DFT results

Task: estimate the HSE06 result for FePdBr₄ [I4̄, tetragonal].
Answer: sizes of the largest moments within atomic spheres (Fe) 3.56 μB

Q: What does r2SCAN give for WFe₃ [P4/mmm, tetragonal]?
A: The unscreened plasma energy of free electrons is 4.92 eV, the lowest plasmon is 16.14 eV, the plasmonic quality −ε1/ε2 at 633 nm is 0.00, the sunlight absorbed by an opaque piece is 39 %, the daylight through a 10 nm film is 19 % and the width of hyperbolic range is 0.00 eV.